Pt₃CaP (#129) by PBEsol+SOC -> electron-phonon coupling parameter λ_ep 0.82, proportion of the total e-ph coupling strength λ carried by the three lowest-lying branches 23 %, critical temperature for superconductivity 4.4 K, anisotropic superconducting transition temperature 5.1 K, McMillan T_c 4.7 K, critical temperature T_c estimated with the Allen–Dynes equation 4.9 K; vs observed: superconducting temperature 6.6 K (antiperovskite-based tetragonal)
Ba2In5Ga3 (P-4m2), neutral Ga vacancy (4-fold site), 30-atom cell by r²SCAN -> average DOS within approximately ±0.4 eV of the Fermi level 0.274 states/eV per atom
perovskite FeSrO₃ by r2SCAN+U -> reflectance at 450 nm 33 %, reflectance at 550 nm 24 %, reflectance at 633 nm 21 %, reflectance at 650 nm 20 %
SrScSb (I4/mmm) by r2SCAN+rVV10 -> saturation magnetic polarisation J_s 0.10 T, spin polarization ratio at the Fermi level 49 %